DFT results

Within DFT (PBEsol), MgPb2ZnTe4 [R3m, no. 160] is found to have a cell volume (hexagonal axes) of 1770 Å³, a number of formula units Z of 6 and a volume per atom of 36.88 Å³.
Within r2SCAN meta-GGA, Cs2SnF6 [P-3m1, no. 164] is found to have a cell volume of 173.3 Å³ and a number of atoms in the cell of 9.
W2C [P-31m, no. 162] was studied in optPBE-vdW, where its cell volume equals 115.0 Å³, its number of atoms in the cell equals 9 and its volume per atom equals 12.78 Å³.
NiFeO3 [R-3] was studied in r2SCAN meta-GGA, where its cell volume (hexagonal axes, Z = 6) equals 283.5 Å³.
Within DFT (PBE), CuS [P63mc, no. 186] is found to have a cell volume (8 atoms) of 142.2 Å³ and a volume per atom of 17.77 Å³.
Co5Ag6Cu [P3m1, no. 156] was studied in DFT (PBE), where its cell volume equals 175.4 Å³ and its number of atoms in the cell equals 12.
Ga2AlAs3 [P3m1] was studied in GFN1-xTB (tight binding), where its cell volume (Z = 2) equals 278.5 Å³.
Cs2Hg3I8 [Cm, no. 8] was studied in HSE06+D3 (remark: it relaxed far from the starting structure), where its cell volume (26 atoms) equals 1108 Å³.
LaFeMnSi2 [F222, no. 22] was studied in PET-OMat-S (machine-learned potential), where its cell volume (Z = 4) equals 335.6 Å³ and its volume per atom equals 16.78 Å³.
ZrTiO4 [Cm] was studied in DFT (PBEsol), where its cell volume (24 atoms) equals 318.0 Å³.
NaLi2Mg6Ga3Te12 [Pmn21, no. 31] was studied in r2SCAN+rVV10, where its cell volume equals 1549 Å³ and its number of atoms in the cell equals 48.
rock-salt ScSb was studied in DFT (PBEsol), where its cell volume (Z = 4) equals 196.0 Å³.
Al2B2N3As [Pmm2, no. 25] was studied in r2SCAN+rVV10, where its cell volume (Z = 1) equals 79.35 Å³.
TlLi2BiCl6 [R-3, no. 148] was studied in DFT (PBEsol), where its cell volume (hexagonal axes, 30 atoms) equals 845.0 Å³.
Within r2SCAN+rVV10, SrCa3Ge2 [Pmc21] is found to have a cell volume of 346.0 Å³, a number of formula units Z of 2 and a volume per atom of 28.83 Å³.
Within r2SCAN meta-GGA, CdTa2O6 [Aea2, no. 41] is found to have a cell volume (Z = 4) of 445.3 Å³.
Within DFT-LDA, Hf2SnGeO8 [Pm, no. 6] is found to have a cell volume of 129.6 Å³ and a number of formula units Z of 1.
Within MACE-MPA-0 (machine-learned potential), TiO [P-6m2, no. 187] is found to have a cell volume of 19.27 Å³ and a number of atoms in the cell of 2.
W3Zr4MoSi8 [Pm, no. 6] was studied in DFT (PBEsol), where its cell volume (16 atoms) equals 249.8 Å³.
Within HSE06 hybrid DFT, InZn [C2/m, no. 12] is found to have a cell volume of 84.76 Å³ and a number of formula units Z of 2.
ordered Ge0.25Si0.75C [Cm, no. 8] was studied in PET-OMat-S (machine-learned potential), where its cell volume equals 182.8 Å³ and its number of atoms in the cell equals 16.
Within PET-OMat-S (machine-learned potential), B2Al3As4Sb [Imm2] is found to have a cell volume of 412.4 Å³, a number of formula units Z of 2 and a volume per atom of 20.62 Å³.
ZnCdTe2 [P-4m2, no. 115] was studied in PET-OMat-S (machine-learned potential), where its cell volume equals 131.3 Å³ and its number of formula units Z equals 1.
ReMoSe4 [Cmm2, no. 35] was studied in SCAN+rVV10, where its cell volume equals 249.1 Å³, its number of atoms in the cell equals 12 and its volume per atom equals 20.76 Å³.
Co3Si [P63/mmc, no. 194] was studied in r2SCAN meta-GGA, where its cell volume equals 81.02 Å³, its number of formula units Z equals 2 and its volume per atom equals 10.13 Å³.
Sr2RuCuZn6 [C2/m, no. 12] was studied in HSE06 hybrid DFT, where its cell volume equals 426.8 Å³ and its number of atoms in the cell equals 20.
LaAuO2 [R-3m, no. 166] was studied in r2SCAN meta-GGA, where its cell volume (hexagonal axes) equals 232.6 Å³ and its number of formula units Z equals 3.
Sc2Ga3HO6F [P2/m, no. 10] was studied in r2SCAN meta-GGA, where its cell volume equals 386.6 Å³ and its number of formula units Z equals 2.
Zr3TiTa2Ge4 [Amm2, no. 38] was studied in PET-OMat-S (machine-learned potential), where its cell volume equals 360.6 Å³, its number of formula units Z equals 2 and its volume per atom equals 18.03 Å³.
Th3SbO6 [R3m] was studied in r2SCAN+rVV10, where its cell volume (hexagonal axes, Z = 6) equals 1001 Å³.
Sn3GeSe8 [P-3m1, no. 164] was studied in PBE+D3(BJ), where its cell volume equals 296.0 Å³ and its number of formula units Z equals 1.
Within PET-OMat-S (machine-learned potential), fcc Ni is found to have a cell volume of 43.06 Å³ and a number of atoms in the cell of 4.